Compound  Symmetry  Theory  Remark  Result
W2VMoSe8  No. 3  PBEsol+DMFT  -  Sommerfeld coefficient 13.09 mJ/(mol K²)
SrRbCl3  No. 62  r2SCAN+rVV10  -  vibrational contribution to the entropy at 50 K 44.0 J/(mol K); vibrational contribution to the entropy at 100 K 99.5 J/(mol K); vibrational contribution to the entropy at 200 K 174.5 J/(mol K); vibrational contribution to the entropy at 298 K 222.0 J/(mol K); vibrational contribution to the entropy at 600 K 307.5 J/(mol K); vibrational contribution to the entropy at 1000 K 371.0 J/(mol K)
As-Se-Ge glass (35 at.% Se and 20 at.% Ge, balance As)  -  r2SCAN+rVV10  a learned potential made the glass  vibrational entropy at 300 K 4.67 k_B per atom; zero-point energy (ZPE) 28.3 meV per atom
NiV3Zr2  No. 194  r2SCAN  -  energy above the hull (EAH) 27 meV per atom; atomisation energy per atom 5.13 eV per atom; electronic DOS g(E_F) 0.78 per eV per atom; unrenormalised electronic heat capacity coefficient 11.04 mJ/(mol K²); crystallographic density D_x 6.85 g/cm³
Al2Cs2OSe3  No. 2  r2SCAN, harmonic  -  first phonon band gap edge ratio from r2SCAN (upper/lower, 1 when there is no gap) 1.18; r2SCAN-calculated energy of zero-point motion 37.8 meV per atom; harmonic vibrational entropy at 298 K from r2SCAN 312.8 J/(mol K)
Ni3Fe  No. 65  r2SCAN  -  energy above the hull (EAH) 70 meV per atom; atomisation energy per atom 4.72 eV per atom; electronic DOS g(E_F) 0.79 per eV per atom; unrenormalised electronic heat capacity coefficient 7.44 mJ/(mol K²); crystallographic density D_x 8.86 g/cm³
Ti2BaAs2  No. 139  r2SCAN  -  energy above the hull (EAH) 80 meV per atom; atomisation energy per atom 4.50 eV per atom; electronic DOS g(E_F) 0.80 per eV per atom; unrenormalised electronic heat capacity coefficient 9.45 mJ/(mol K²); crystallographic density D_x 5.38 g/cm³
Ca2MgAu3Ga4  P-4m2  r2SCAN  -  energy above the hull (EAH) 66 meV per atom; atomisation energy per atom 3.32 eV per atom; electronic DOS g(E_F) 0.45 per eV per atom; unrenormalised electronic heat capacity coefficient 10.7 mJ/(mol K²); crystallographic density D_x 7.94 g/cm³; SOC-corrected formation energy -0.589 eV per atom
amorphous Fe68Co19Y13  -  r2SCAN  a learned potential made the glass  vibrational entropy at 300 K 3.81 k_B per atom; zero-point energy (ZPE) 33.8 meV per atom
Fe8Mn4GeSi3  No. 166  r2SCAN  -  energy above the hull (EAH) 111 meV per atom; atomisation energy per atom 4.38 eV per atom; electronic DOS g(E_F) 0.54 per eV per atom; unrenormalised electronic heat capacity coefficient 20.5 mJ/(mol K²); crystallographic density D_x 7.79 g/cm³
Ga2CuNiLa  No. 129  r2SCAN  -  energy above the hull (EAH) 25 meV per atom; atomisation energy per atom 4.15 eV per atom; electronic DOS g(E_F) 0.76 per eV per atom; unrenormalised electronic heat capacity coefficient 8.95 mJ/(mol K²); crystallographic density D_x 7.44 g/cm³
Al4V2Nb  No. 139  r2SCAN  -  atomisation energy per atom 4.68 eV per atom; electronic DOS g(E_F) 0.53 per eV per atom; unrenormalised electronic heat capacity coefficient 8.82 mJ/(mol K²); crystallographic density D_x 4.68 g/cm³